Simulation summary

intermetallic Y6Ir5Cu in Immm; r2SCAN meta-GGA; lightness in the CIE L*a*b* color space: 75; CIELAB red-green coordinate a*: 7; color parameter b*: 16; C* (CIELAB color): 17
intermetallic Mn2IrIn in F-43m; r2SCAN meta-GGA (remark: not the ground state); lowest zone-centre optic mode frequency (negative when imaginary): 122.5 1/cm
tantalum nickel arsenide Ta5Ni4As4 in I4/m; r2SCAN meta-GGA; reflectance (λ = 450 nm): 50 %; reflectance (λ = 550 nm): 51 %; reflectance (λ = 633 nm): 52 %; reflectance (λ = 650 nm): 52 %
yttrium lutetium vanadium oxide YLuV2O8 in I-4m2; HISS; elastic Debye temperature θ_D: 474.7 K
zirconium arsenide Zr3As in P42/n; r2SCAN meta-GGA; elastic stiffness C11: 209 GPa; elastic stiffness C12: 83.6 GPa; elastic stiffness C13: 78.9 GPa; elastic stiffness C33: 213 GPa; elastic stiffness C44: 59.6 GPa; elastic stiffness C66: 65.6 GPa
barium copper gallium sulfide Ba2CuGaS4 in P21/m; r2SCAN meta-GGA; EFG tensor eigenvalue V_zz for Cu: -3.40 ×10²¹ V/m²; η_Q(Cu): 0.11; absolute value of eQV_zz/h at the copper nucleus: 18.1 MHz; highest pure quadrupole resonance frequency of copper: 9.06 MHz; EFG tensor eigenvalue V_zz for Ga: -0.119 ×10²¹ V/m²; η_Q(Ga): 0.75
Ni2RhSn4 in R-3m; r2SCAN meta-GGA; lightness in the CIE L*a*b* color space: 78; CIELAB red-green coordinate a*: 0.00; color parameter b*: -2; C* (CIELAB color): 2
La2OC2N4 in C2/c; r2SCAN shifted to the HSE06 gap; refractive index at 589 nm in a direction 32° from the a axis: 1.94; index of refraction along b at a wavelength of 589 nm: 2.12; refractive index at 589 nm at 47° to the c axis: 2.32
silver copper iron oxide Ag2CuFeO4 in P2/m, at 300 K; r2SCAN+U; κ_L ∥ a (within one 100 nm grain): 12 W/(m·K); lattice thermal conductivity κ_L of an individual 100 nm crystallite along the b axis: 13 W/(m·K); lattice thermal conductivity along the c axis within a single 100 nm grain: 14 W/(m·K)
Fr2CrF5 in P4/mmm; r2SCAN+U; valence-band separation E_v1 − E_v2 within the VBM spin channel: 0.29 eV
OsSb2 (110) [Pnnm] grown on AlSb (110) [F-43m]; r2SCAN+rVV10; work of separation (WoS): 0.77 J/m²; shortest nearest-neighbor distance across the interface: 2.73 Å; interface dipole potential step ΔV: -0.20 eV
Mo2Ag2Cu in I4mm, +0.8% uniaxial strain along [001]; MACE-MPA-0 (machine-learned potential); ΔE vs. the undeformed cell: 0.349 meV/atom; tension-positive uniaxial stress: 0.890 GPa
intermetallic Ti2CuAl3 in R-3m; r2SCAN meta-GGA; unscreened Drude plasma frequency ħω_p: 3.48 eV; minimum Drude plasma frequency over polarization directions: 3.33 eV; energy of the lowest plasmon mode: 17.05 eV; localised surface plasmon Q factor (−ε_1/ε_2) for 633 nm light: 0.02; solar absorptance α_s (opaque): 44 %; luminous transmittance of a 10 nm thick film: 25 %
thallium zinc rhodium fluoride TlZnRhF6 in Imma; r2SCAN + spin-orbit coupling; E_g (r2SCAN+SOC): 1.76 eV
intermetallic IrCuBe2 in Fm-3m; r2SCAN meta-GGA; enthalpy of formation: -0.41 eV/atom
BaGa2GeSe6 in P1, holes; HSE06 + spin-orbit coupling; thermopower S with 1e+18 carriers/cm³ at 300 K: 498 μV/K; thermopower S with 1e+19 carriers/cm³ at 300 K: 307 μV/K; thermopower S with 1e+20 carriers/cm³ at 300 K: 161 μV/K; thermopower S with 1e+21 carriers/cm³ at 300 K: 90 μV/K
yttrium cadmium indium chloride YCdInCl6 in P-31c; r2SCAN+rVV10; enthalpy of formation: -1.88 eV/atom
intermetallic MgScIrPb in F-43m; MACE-MPA-0 (machine-learned potential); lowest zone-centre optic mode frequency (negative when imaginary): 58.39 1/cm
calcium iridium nitride CaIrN in P42/mmc; HSE06 hybrid DFT (remark: doubtful: it relaxed to a cell whose proportions differ from the given one's by over 8%); theoretical band gap: 0.00 eV
Ca2Pt3InGe4 in P-4m2; r2SCAN meta-GGA; enthalpy of formation: -0.71 eV/atom
ordered Mg0.5Zn0.5Se0.5S0.5 in P3m1; r2SCAN meta-GGA (remark: signs depend on the cell's orientation); second-harmonic generation coefficient d22: -7.21 pm/V; second-harmonic generation coefficient d33: -4.86 pm/V; second-harmonic generation coefficient d31: 2.68 pm/V
ordered Ru2Ge0.5Si0.5 in P4/mmm; HSE06 hybrid DFT; enthalpy of formation: 0.06 eV/atom
NH4MnAs3S6 in R3; r2SCAN meta-GGA; avg. Bader charge (N): -1.15 e; avg. Bader charge (H): 0.49 e; avg. Bader charge (Mn): 1.28 e; avg. Bader charge (As): 0.83 e; avg. Bader charge (S): -0.76 e
Fd-3m Co3O4(110) on P-4m2 Ga2AsP(100) [zincblende (110)]; r2SCAN+rVV10; work of separation (WoS): 1.58 J/m²; shortest nearest-neighbor distance across the interface: 1.91 Å; interface dipole potential step ΔV: -0.0401 eV
F-43m BeTe(110) on I-42d AgAlS2(101); r2SCAN+rVV10 with HSE06 band edges; valence-band offset (BeTe minus AgAlS2): 0.858 eV; conduction-band offset (BeTe minus AgAlS2): 0.0494 eV
intermetallic NbRuRhAl (110) surface in P4mm, 8.5 Å film; r2SCAN meta-GGA; average nearest-neighbor distance: 2.560 Å; slab thickness between the outermost nuclei: 6.787 Å; min. internuclear distance: 2.515 Å
barium gallium germanide Ba5Ga2Ge in I4/mcm; r2SCAN meta-GGA; Ba 5p PDOS per atom integrated over occupied states: 6.0; mean energy of the filled barium 5p states measured from the Fermi level: -14.27 eV; Ga 4s PDOS per atom integrated over occupied states: 1.5; mean energy of the filled gallium 4s states measured from the Fermi level: -5.65 eV; Ga 4p PDOS per atom integrated over occupied states: 3.1; mean energy of the filled gallium 4p states measured from the Fermi level: -1.18 eV
intermetallic ScFe4Zn in F-43m; r2SCAN meta-GGA; electronic DOS at the Fermi energy: 0.46 per eV per atom
manganese zirconium oxide MnZrO4 in P2/c; r2SCAN+U; EFG tensor eigenvalue V_zz for Mn: 2.22 ×10²¹ V/m²; η_Q(Mn): 0.01; absolute value of eQV_zz/h at the manganese nucleus: 17.7 MHz; highest pure quadrupole resonance frequency of manganese: 5.31 MHz; EFG tensor eigenvalue V_zz for Zr: -11.8 ×10²¹ V/m²; η_Q(Zr): 0.49
C15 TiCo2 in Fd-3m, Cd substituting for Co, 1 in 16; r2SCAN meta-GGA; density of states within about 0.4 eV of the Fermi energy: 1.062 states/eV per atom; spin polarization around the Fermi energy: -32.30 %
intermetallic Ag5Au in Amm2; r2SCAN meta-GGA; Fermi-level DOS projected onto Ag 4d orbitals (per eV per Ag atom): 0.039; Fermi-level DOS projected onto Au 5d orbitals (per eV per Au atom): 0.081
Cu2La2O2SeS in P4mm; r2SCAN meta-GGA; electronic dielectric constant: 6.89; ionic dielectric constant: 13.6; refractive index: 2.63; Δn: 0.203; sub-bandgap reflectance: 0.201; electronic dipole polarizability: 22.2 Å³ per formula unit